r²SCAN gives Fe$_4$Co$_8$GaGe$_3$ (R$\bar{3}$m) a Drude plasma frequency of 5.24 eV, an RMS Fermi velocity of 8.74 ×10⁵ m/s, a figure of merit ρ$_{0λ}$ of 16.0 ×10⁻¹⁶ Ω m², a min. plasma freq. of 4.74 eV, a maximum plasma frequency of 5.48 eV and a product of resistivity and electron mean free path along the most favourable axis of 14.4 ×10⁻¹⁶ Ω m².
r²SCAN gives BaPd$_2$Au (R$\bar{3}$m) a Drude plasma frequency of 2.61 eV, an RMS Fermi velocity of 4.59 ×10⁵ m/s, a figure of merit ρ$_{0λ}$ of 35.0 ×10⁻¹⁶ Ω m², a min. plasma freq. of 2.42 eV, a maximum plasma frequency of 2.96 eV and a product of resistivity and electron mean free path along the most favourable axis of 28.7 ×10⁻¹⁶ Ω m².
r²SCAN gives MnCoSn (Pmmn) a Drude plasma frequency of 2.45 eV, an RMS Fermi velocity of 3.03 ×10⁵ m/s, a figure of merit ρ$_{0λ}$ of 27.2 ×10⁻¹⁶ Ω m², a min. plasma freq. of 1.28 eV, a maximum plasma frequency of 3.48 eV and a product of resistivity and electron mean free path along the most favourable axis of 14.2 ×10⁻¹⁶ Ω m².
r²SCAN gives La$_4$Ni$_2$Au$_5$ (P2/m) a Drude plasma frequency of 3.25 eV, an RMS Fermi velocity of 3.68 ×10⁵ m/s, a figure of merit ρ$_{0λ}$ of 18.3 ×10⁻¹⁶ Ω m², a min. plasma freq. of 2.95 eV, a maximum plasma frequency of 3.63 eV and a product of resistivity and electron mean free path along the most favourable axis of 15.1 ×10⁻¹⁶ Ω m².
r²SCAN gives Ni3Pt2Al4 (C2/m) a Drude plasma frequency of 5.36 eV, an RMS Fermi velocity of 6.78 ×10⁵ m/s, a figure of merit ρ$_{0λ}$ of 12.2 ×10⁻¹⁶ Ω m², a min. plasma freq. of 4.54 eV, a maximum plasma frequency of 6.55 eV and a product of resistivity and electron mean free path along the most favourable axis of 8.63 ×10⁻¹⁶ Ω m².
r²SCAN gives Nb$_4$FeGa (P4/mcc) a Drude plasma frequency of 1.80 eV, an RMS Fermi velocity of 1.49 ×10⁵ m/s, a figure of merit ρ$_{0λ}$ of 26.0 ×10⁻¹⁶ Ω m², a min. plasma freq. of 1.72 eV, a maximum plasma frequency of 1.94 eV and a product of resistivity and electron mean free path along the most favourable axis of 24.7 ×10⁻¹⁶ Ω m².
r²SCAN predicts that ScCoIn$_5$ (P4/mmm) has a Drude plasma frequency of 4.31 eV, an RMS Fermi velocity of 6.49 ×10⁵ m/s, a figure of merit ρ$_{0λ}$ of 17.9 ×10⁻¹⁶ Ω m², a min. plasma freq. of 3.47 eV, a maximum plasma frequency of 4.68 eV and a product of resistivity and electron mean free path along the most favourable axis of 15.5 ×10⁻¹⁶ Ω m².
r²SCAN gives La$_2$Pd$_6$Ga (P$\bar{3}$m1) a Drude plasma frequency of 3.89 eV, an RMS Fermi velocity of 6.68 ×10⁵ m/s, a figure of merit ρ$_{0λ}$ of 22.1 ×10⁻¹⁶ Ω m², a min. plasma freq. of 3.36 eV, a maximum plasma frequency of 4.77 eV and a product of resistivity and electron mean free path along the most favourable axis of 14.8 ×10⁻¹⁶ Ω m².
r²SCAN predicts that Ca$_3$LaGa$_2$ (Pmc2$_1$) has a Drude plasma frequency of 1.73 eV, an RMS Fermi velocity of 2.00 ×10⁵ m/s, a figure of merit ρ$_{0λ}$ of 36.2 ×10⁻¹⁶ Ω m², a min. plasma freq. of 1.48 eV, a maximum plasma frequency of 1.89 eV and a product of resistivity and electron mean free path along the most favourable axis of 30.8 ×10⁻¹⁶ Ω m².
r²SCAN gives Pd8Sb2Se (C2/m) a Drude plasma frequency of 3.67 eV, an RMS Fermi velocity of 4.86 ×10⁵ m/s, a figure of merit ρ$_{0λ}$ of 18.8 ×10⁻¹⁶ Ω m², a min. plasma freq. of 2.51 eV, a maximum plasma frequency of 4.13 eV and a product of resistivity and electron mean free path along the most favourable axis of 14.1 ×10⁻¹⁶ Ω m².
r²SCAN gives CuZn$_2$Ga (Cmcm) a Drude plasma frequency of 6.84 eV, an RMS Fermi velocity of 9.21 ×10⁵ m/s, a figure of merit ρ$_{0λ}$ of 11.2 ×10⁻¹⁶ Ω m², a min. plasma freq. of 5.01 eV, a maximum plasma frequency of 7.65 eV and a product of resistivity and electron mean free path along the most favourable axis of 9.37 ×10⁻¹⁶ Ω m².
r²SCAN gives Ca$_2$LaRh (Cmcm) a Drude plasma frequency of 1.79 eV, an RMS Fermi velocity of 2.92 ×10⁵ m/s, a figure of merit ρ$_{0λ}$ of 47.7 ×10⁻¹⁶ Ω m², a min. plasma freq. of 1.64 eV, a maximum plasma frequency of 1.89 eV and a product of resistivity and electron mean free path along the most favourable axis of 41.4 ×10⁻¹⁶ Ω m².
r²SCAN predicts that Ca$_3$Au$_8$Sb$_3$ (C2/m) has a Drude plasma frequency of 3.44 eV, an RMS Fermi velocity of 5.97 ×10⁵ m/s, a figure of merit ρ$_{0λ}$ of 26.0 ×10⁻¹⁶ Ω m², a min. plasma freq. of 2.59 eV, a maximum plasma frequency of 4.07 eV and a product of resistivity and electron mean free path along the most favourable axis of 18.1 ×10⁻¹⁶ Ω m².
r²SCAN gives Yb$_4$Ni$_6$Al$_{23}$ (C2/m) a Drude plasma frequency of 3.02 eV, an RMS Fermi velocity of 4.40 ×10⁵ m/s, a figure of merit ρ$_{0λ}$ of 25.3 ×10⁻¹⁶ Ω m², a min. plasma freq. of 1.75 eV, a maximum plasma frequency of 4.27 eV and a product of resistivity and electron mean free path along the most favourable axis of 13.5 ×10⁻¹⁶ Ω m².
r²SCAN gives La$_3$Pd$_4$Ga$_7$ (C2/m) a Drude plasma frequency of 2.93 eV, an RMS Fermi velocity of 3.81 ×10⁵ m/s, a figure of merit ρ$_{0λ}$ of 23.8 ×10⁻¹⁶ Ω m², a min. plasma freq. of 2.29 eV, a maximum plasma frequency of 3.51 eV and a product of resistivity and electron mean free path along the most favourable axis of 17.2 ×10⁻¹⁶ Ω m².
r²SCAN gives BaMg8Zn4 (I4/mmm) a Drude plasma frequency of 4.34 eV, an RMS Fermi velocity of 6.45 ×10⁵ m/s, a figure of merit ρ$_{0λ}$ of 18.4 ×10⁻¹⁶ Ω m², a min. plasma freq. of 3.72 eV, a maximum plasma frequency of 5.37 eV and a product of resistivity and electron mean free path along the most favourable axis of 12.9 ×10⁻¹⁶ Ω m².